C12H12CdN12 [P-1, No. 2] by r2SCAN+rVV10 shifted to the HSE06 gap -> refractive index for 589 nm light polarised at an angle of 46° to the a-axis 1.52, principal refractive index at 589 nm (axis inclined 9° to c) 1.65, principal refractive index at 589 nm (20° from b) 1.93
LaYPdSe3 [P21/m] by r2SCAN shifted to the HSE06 gap -> refractive index for 589 nm light polarised at an angle of 25° to the a-axis 3.21, real part of the refractive index for E ∥ b at 589 nm 3.41, principal refractive index at 589 nm (axis inclined 12° to c) 3.70
gamma-KNO3 by r2SCAN shifted to the HSE06 gap -> refractive index at 589 nm (E ⊥ c) 1.64, refractive index along the c axis at 589 nm 1.37 [observed: KNO3 (Pnma): refractive index 1.335 (at 589 nm, lower of two listed indices)]
As2Fr4Zn [R-3m, No. 166] by r2SCAN+rVV10 shifted to the HSE06 gap -> refractive index at 589 nm (E ⊥ c) 3.01, refractive index along the c axis at 589 nm 3.25